1. Ca2Pt3Ga4Si (No. 115): r²SCAN absorption cross section per unit volume of a small sphere in water from 400 to 700 nm 23 μm²/μm³, absorption cross section per unit volume of a small sphere in water from 700 to 1350 nm 4.7 μm²/μm³
2. ordered HfTa0.5Nb0.5C2 (No. 10): r²SCAN absorption cross section per unit volume of a small sphere in water from 400 to 700 nm 14 μm²/μm³, absorption cross section per unit volume of a small sphere in water from 700 to 1350 nm 12 μm²/μm³
3. SrTiTaIr2 (No. 119): r²SCAN absorption cross section per unit volume of a small sphere in water from 400 to 700 nm 14 μm²/μm³, absorption cross section per unit volume of a small sphere in water from 700 to 1350 nm 7.6 μm²/μm³
4. NiGe2 (No. 64): r²SCAN absorption cross section per unit volume of a small sphere in water from 400 to 700 nm 10 μm²/μm³, absorption cross section per unit volume of a small sphere in water from 700 to 1350 nm 4.9 μm²/μm³
5. PdGe2 (No. 58): r²SCAN absorption cross section per unit volume of a small sphere in water from 400 to 700 nm 9.7 μm²/μm³, absorption cross section per unit volume of a small sphere in water from 700 to 1350 nm 5.4 μm²/μm³
6. La4Zn3 (No. 166): r²SCAN absorption cross section per unit volume of a small sphere in water from 400 to 700 nm 19 μm²/μm³, absorption cross section per unit volume of a small sphere in water from 700 to 1350 nm 5.8 μm²/μm³
7. La2YSb3 (Immm): r2SCAN+rVV10 absorption cross section per unit volume of a small sphere in water from 400 to 700 nm 12 μm²/μm³, absorption cross section per unit volume of a small sphere in water from 700 to 1350 nm 4.9 μm²/μm³
8. SmRhIn2 (Cmcm): r²SCAN absorption cross section per unit volume of a small sphere in water from 400 to 700 nm 15 μm²/μm³, absorption cross section per unit volume of a small sphere in water from 700 to 1350 nm 6.5 μm²/μm³